DFT results

r2SCAN+rVV10 run on CuInAlTe4 [P-3m1, trigonal] finished: crystal density = 5.68 g cm⁻³, energy above the convex hull of competing phases = 61 meV per atom, cohesive energy per atom = 3.25 eV/atom, density of states at the Fermi level = 0.20 per eV per atom
r²SCAN run on Mn4ZnC2P [P-6m2, hexagonal] finished: EFG Vzz (Zn) = -6.68 ×10²¹ V/m², EFG asymmetry parameter η at the Zn site = 0.00, abs(CQ) for Zn = 19.7 MHz, position of the highest-frequency peak in the zinc NQR spectrum = 5.91 MHz, EFG Vzz (C) = 0.74 ×10²¹ V/m², EFG asymmetry parameter η at the C site = 0.00
HSE06 run on Gd4BC2Br3 [P21/m, monoclinic] finished: computed Eg = 0.0 eV
HSE06 run on vanadium(V) oxide [C2/m, monoclinic], Si dopant on a vanadium site finished: trap level Et − Ev (+2/+1) = 1.27 eV, trap depth Ec − Et (+2/+1) = 1.86 eV, trap level Et − Ev (+1/0) = 1.77 eV, trap depth Ec − Et (+1/0) = 1.37 eV, trap level Et − Ev (0/-1) = 1.98 eV, trap depth Ec − Et (0/-1) = 1.16 eV